Simulation summary

Ga3PAsSb (space group P3m1, No. 156); GGA-PBE; cell volume: 149.9 Å³; number of formula units Z: 1
Al2CuAg (space group P3m1, No. 156); r2SCAN meta-GGA; cell volume: 60.32 Å³; number of atoms in the cell: 4
MgSnPbSe3 (space group I4mm, No. 107); HSEsol; cell volume: 306.3 Å³; number of atoms in the cell: 12
AlIr2Sb3Te2 (space group Pc, No. 7); r2SCAN meta-GGA; cell volume: 793.9 Å³; number of atoms in the cell: 32
CsBS2 (space group R-3c, No. 167); r2SCAN meta-GGA; cell volume (hexagonal axes, Z = 18): 2244 Å³
MnCuO2F2 (space group Cmmm, No. 65); rVV10 (remark: doubtful); cell volume (12 atoms): 138.8 Å³
Cu2CdBaP2 (space group P-3m1, No. 164); r2SCAN meta-GGA; cell volume (Z = 1): 116.7 Å³
ZnZrP (space group P-62m, No. 189); PBE+rVV10L; cell volume (9 atoms): 144.9 Å³; volume per atom: 16.10 Å³
MoCrCs2S4 (space group C2, No. 5); r2SCAN meta-GGA; cell volume (Z = 2): 499.8 Å³
cubic zirconium(IV) oxide; GGA-PBE; cell volume (12 atoms): 134.0 Å³
SrSiSb (space group R3, No. 146); GGA-PBEsol; cell volume (hexagonal axes, Z = 12): 1047 Å³
Ga4ZnLiCo6 (space group I4/mmm, No. 139); r2SCAN meta-GGA; cell volume: 271.7 Å³; number of formula units Z: 2
Zn2Cd4S3Se3 (space group P3m1, No. 156); DFT-LDA; cell volume (12 atoms): 287.7 Å³
AlCa2Sr (space group P4mm, No. 99); DFT-LDA; cell volume (4 atoms): 133.4 Å³
Ga5BP4Sb2 (space group P3m1, No. 156); MS1; cell volume: 258.2 Å³; number of atoms in the cell: 12
CuInH2O2 (space group P-4m2, No. 115); PET-MAD-S 1.6 (machine-learned potential); cell volume: 65.98 Å³; number of atoms in the cell: 6; volume per atom: 11.00 Å³
Pd12FeMn3 (space group P4/mmm, No. 123); r2SCAN meta-GGA; cell volume: 235.4 Å³; number of formula units Z: 1
GaZn5Zr (space group P4/mmm, No. 123); HSE06 hybrid DFT; cell volume (7 atoms): 123.5 Å³
Ir2La2Si (space group C2/c, No. 15); r2SCAN meta-GGA; cell volume (Z = 4): 434.6 Å³
cubic barium metastannate; HSE06 hybrid DFT; cell volume: 70.00 Å³; number of atoms in the cell: 5
Cr5N6 (space group P63/mcm, No. 193); r2SCAN+U; cell volume (Z = 2): 198.2 Å³; volume per atom: 9.010 Å³
GaTa2Sc2As (space group F222, No. 22); GGA-PBE; cell volume (24 atoms): 438.4 Å³; volume per atom: 18.27 Å³
AuZr2Ge2 (space group P4/mbm, No. 127); PET-OMat-S (machine-learned potential); cell volume (10 atoms): 186.9 Å³
GeTiO3 (space group P4mm, No. 99); PET-OMat-S (machine-learned potential); cell volume: 67.07 Å³; number of formula units Z: 1
CuNb4Sc (space group P4/mmm, No. 123); r2SCAN+SOC; cell volume (6 atoms): 106.4 Å³
Ce3Tl (space group Pm-3m); r2SCAN meta-GGA (remark: doubtful); cell volume (Z = 1): 117.0 Å³; volume per atom: 29.25 Å³
Si3Ge5 (space group Cm, No. 8); GFN1-xTB (tight binding); cell volume (16 atoms): 373.9 Å³
NaKO (space group P4/nmm, No. 129); GGA-PBEsol; cell volume (6 atoms): 97.96 Å³; volume per atom: 16.33 Å³
Sn2SeI2 (space group R-3m); rev-vdW-DF2; cell volume (hexagonal axes): 524.9 Å³; number of formula units Z: 3; volume per atom: 34.99 Å³
Sn2Ga3In (space group Cmmm, No. 65); r2SCAN meta-GGA; cell volume: 271.1 Å³; number of atoms in the cell: 12; volume per atom: 22.59 Å³
Zn3HfMg2 (space group P4/mmm, No. 123); GGA-PBEsol; cell volume: 102.3 Å³; number of atoms in the cell: 6
HfZrPb2O6 (space group P4/mmm, No. 123); MACE-MPA-0 (machine-learned potential); cell volume (10 atoms): 146.3 Å³; volume per atom: 14.63 Å³